1. monoclinic AlGaBSb₃ [#8]: PET-OMAD-S (machine-learned potential) conventional cell volume 296.1 Å³, number of atoms in the cell 12
2. In4AsP2Sb [P-42m]: LDA volume of the unit cell (8 atoms) 218.0 Å³
3. AlB2-type ZrB2 [P6/mmm]: SevenNet-l3i5 (machine-learned potential) volume of the conventional unit cell (Z = 1) 31.08 Å³
4. triclinic CdCu₂GeSe₂S₂ [#1]: PBEsol+D3 cell volume V 163.9 Å³, number of atoms in the cell 8
5. tetragonal InRuY₂ [#123]: r2SCAN unit cell volume 92.72 Å³, number of atoms in the cell 4, volume per atom 23.18 Å³
6. orthorhombic Nb₂Ca₂O₇ [#36]: r2SCAN unit cell volume 572.0 Å³, number of atoms in the cell 44, volume per atom 13.00 Å³
7. cubic TaB₁₂ [#225]: LDA cell volume V 382.4 Å³, number of formula units Z 4, volume per atom 7.354 Å³
8. hexagonal CrGdGe₃ [#194]: r2SCAN volume of the unit cell (Z = 2) 186.4 Å³
9. tetragonal Sn₂Nb₅Ta [#115]: r2SCAN cell volume V (8 atoms) 149.0 Å³, volume per atom 18.63 Å³
10. NaLiS2 [P63/mmc]: PBEsol cell volume 149.8 Å³, number of formula units Z 2, volume per atom 18.73 Å³
11. Au7Ag3 [C2/m]: PET-MAD-S 1.6 (machine-learned potential) volume of the unit cell 353.7 Å³, number of formula units Z 2
12. cubic Sn [#225]: r2SCAN cell volume V 109.2 Å³, number of atoms in the cell 4
13. orthorhombic AuRb₂I₄ [#65]: r2SCAN conventional cell volume 1285 Å³, number of formula units Z 4
14. orthorhombic Fe₂ZnS₄ [#40]: r2SCAN unit cell volume 583.0 Å³, number of atoms in the cell 28
15. tetragonal Mo₇Ta [#123]: SCAN+rVV10 unit cell volume 125.9 Å³, number of formula units Z 1
16. Ni3PdIn4 [Im-3m]: LDA unit cell volume (16 atoms) 241.5 Å³, volume per atom 15.09 Å³
17. orthorhombic MoGe₂ [#62]: SevenNet-l3i5 (machine-learned potential) cell volume V 193.1 Å³, number of formula units Z 4
18. rhombohedral ZrHfS₄ [#166]: MACE-MPA-0 (machine-learned potential) cell volume (hexagonal axes) 330.1 Å³, number of atoms in the cell 18, volume per atom 18.34 Å³
19. tetragonal Ni₅Pt₄Mn [#83]: SevenNet-l3i5 (machine-learned potential) volume of the conventional unit cell 131.3 Å³, number of atoms in the cell 10
20. orthorhombic Be₂Ni₃Hf [#74]: r2SCAN unit-cell volume (Z = 4) 267.8 Å³, volume per atom 11.16 Å³
21. orthorhombic Pd₅Sc₆ [#65]: r2SCAN unit-cell volume 419.3 Å³, number of formula units Z 2
22. monoclinic Hf₂GeO₆ [#14]: PBE conventional cell volume (Z = 2) 203.2 Å³
23. rhombohedral In₂MgSe₄ [#166]: rev-vdW-DF2 cell volume V (hexagonal axes, Z = 3) 579.6 Å³
24. tetragonal RuHf₂Ta₂ [#139]: MACE-MPA-0 (machine-learned potential) unit cell volume 187.9 Å³, number of atoms in the cell 10